r2SCAN meta-GGA run on AgRhLa3 [Cmcm] finished: closest La–Rh contact distance = 2.73 Å, closest La–Ag contact distance = 3.36 Å
r2SCAN meta-GGA run on Sn4In3AgBa2 [P-4m2] finished: closest In–Sn contact distance = 2.83 Å, closest Ag–Sn contact distance = 2.94 Å, closest Ba–Ag contact distance = 3.76 Å
r2SCAN+rVV10 run on SnGaSr2Te5 [Cmc21] finished: closest Ga–Te contact distance = 2.59 Å, closest Sn–Te contact distance = 2.87 Å, closest Sr–Te contact distance = 3.32 Å
r2SCAN meta-GGA run on ZnSc3N [R-3c] finished: closest Sc–N contact distance = 2.21 Å, closest Sc–Zn contact distance = 2.80 Å
r2SCAN meta-GGA run on Ga2ZnMgSr [I-4m2] finished: Ga–Ga nearest-neighbor distance = 2.52 Å, closest Mg–Ga contact distance = 2.70 Å, closest Zn–Ga contact distance = 2.70 Å, closest Sr–Ga contact distance = 3.36 Å
r2SCAN+U run on PbFeO(BO3) [Pnma] finished: closest B–O contact distance = 1.38 Å, closest Fe–O contact distance = 1.94 Å, closest Pb–O contact distance = 2.34 Å
r2SCAN meta-GGA run on GaVZr [Pnma] finished: closest V–Ga contact distance = 2.60 Å, closest Zr–Ga contact distance = 2.80 Å
r2SCAN+rVV10 run on CsLiTeBr6 [P312] finished: closest Li–Br contact distance = 2.71 Å, closest Te–Br contact distance = 2.72 Å, closest Cs–Br contact distance = 3.56 Å
r2SCAN meta-GGA run on Cd2AsO4F [C2/c] finished: closest As–O contact distance = 1.69 Å, closest Cd–O contact distance = 2.21 Å, closest Cd–F contact distance = 2.27 Å
r2SCAN meta-GGA run on NpCdK2O6 [Fm-3m] finished: closest Np–O contact distance = 1.98 Å, closest Cd–O contact distance = 2.24 Å, closest K–O contact distance = 2.99 Å
r2SCAN meta-GGA run on TiGeSi [Cmcm] finished: Ge–Ge nearest-neighbor distance = 2.54 Å, Si–Si nearest-neighbor distance = 2.54 Å, closest Ti–Ge contact distance = 2.62 Å
r2SCAN+rVV10 run on ErPSe4 [P-1] finished: closest P–Se contact distance = 2.16 Å, closest Er–Se contact distance = 2.81 Å
r2SCAN meta-GGA run on full-Heusler SnHgBa2 finished: closest Ba–Hg contact distance = 3.66 Å, closest Ba–Sn contact distance = 3.66 Å
r2SCAN meta-GGA run on Sc2MgCu2Au2Al [P-4m2] finished: closest Cu–Al contact distance = 2.73 Å, closest Sc–Cu contact distance = 2.73 Å, closest Sc–Au contact distance = 2.77 Å, closest Mg–Au contact distance = 2.81 Å
r2SCAN meta-GGA run on AlAgSr [Pnma] finished: closest Ag–Al contact distance = 2.70 Å, closest Sr–Ag contact distance = 3.19 Å
r2SCAN+rVV10 run on C11H15N3O6S [P21] finished: closest H–O contact distance = 0.97 Å, closest H–N contact distance = 1.02 Å, closest C–H contact distance = 1.08 Å, closest C–O contact distance = 1.23 Å, closest C–N contact distance = 1.36 Å, closest O–S contact distance = 1.45 Å
r2SCAN meta-GGA run on Zn3PtTi4 [Pmma] finished: closest Ti–Zn contact distance = 2.73 Å, closest Ti–Pt contact distance = 2.77 Å
r2SCAN meta-GGA run on VNd7O4Se8 [Pbam] finished: closest V–O contact distance = 1.94 Å, closest Nd–O contact distance = 2.36 Å, closest V–Se contact distance = 2.68 Å, closest Nd–Se contact distance = 2.90 Å
r2SCAN+rVV10 run on Hg3ZnSe4 [I-42m] finished: closest Zn–Se contact distance = 2.45 Å, closest Hg–Se contact distance = 2.66 Å
r2SCAN meta-GGA run on Lu2PtSi [Amm2] finished: closest Pt–Si contact distance = 2.62 Å, closest Lu–Pt contact distance = 2.90 Å, closest Lu–Si contact distance = 2.90 Å
r2SCAN meta-GGA run on ScHfCr4 [F222] finished: Cr–Cr nearest-neighbor distance = 2.52 Å, closest Hf–Cr contact distance = 2.89 Å, closest Sc–Cr contact distance = 2.96 Å
r2SCAN+rVV10 run on Gd2PIBr [P3m1] finished: closest Gd–P contact distance = 2.80 Å, closest Gd–Br contact distance = 2.97 Å, closest Gd–I contact distance = 3.14 Å
r2SCAN meta-GGA run on InCuY4 [C2/c] finished: closest Y–Cu contact distance = 2.78 Å, closest Y–In contact distance = 3.21 Å
r2SCAN+rVV10 run on NpKI6 [C2/m] finished: closest Np–I contact distance = 2.92 Å, closest K–I contact distance = 3.44 Å
r2SCAN meta-GGA run on La2TiIr3P4 [P-4m2] finished: closest Ir–P contact distance = 2.36 Å, closest Ti–P contact distance = 2.51 Å, closest La–P contact distance = 3.12 Å
r2SCAN+rVV10 run on HgCsBr2 [I-42m] finished: Hg–Hg nearest-neighbor distance = 2.64 Å, closest Hg–Br contact distance = 2.72 Å, closest Cs–Br contact distance = 3.56 Å
r2SCAN+rVV10 run on B1 ThSe finished: closest Th–Se contact distance = 2.96 Å
r2SCAN meta-GGA run on Ga8Ir2Rh [C2/m] finished: closest Ir–Ga contact distance = 2.54 Å, closest Rh–Ga contact distance = 2.54 Å
r2SCAN meta-GGA run on ε-VO5P [Cc] finished: closest P–O contact distance = 1.52 Å, closest V–O contact distance = 1.57 Å
r2SCAN meta-GGA run on CmSiBO5 [P31] finished: closest B–O contact distance = 1.44 Å, closest Si–O contact distance = 1.60 Å, closest curium–oxygen separation = 2.37 Å
r2SCAN meta-GGA run on Al4Ni3Mn [P4/mmm] finished: closest Ni–Al contact distance = 2.47 Å, closest Mn–Al contact distance = 2.65 Å
r2SCAN meta-GGA run on SnZn2SrBaSi [P3m1] finished: closest Zn–Si contact distance = 2.59 Å, closest Zn–Sn contact distance = 2.59 Å, closest Sr–Zn contact distance = 3.37 Å, closest Ba–Si contact distance = 3.51 Å